DFT results

1. zirconium tin oxide (ZrSnO$_3$) (P2$_1$/c, no. 14): r2SCAN+rVV10 cell volume V (20 atoms) 288.8 Å³
2. FeNi5 (P4/mmm): PET-OMat-S (machine-learned potential) cell volume V (Z = 1) 65.40 Å³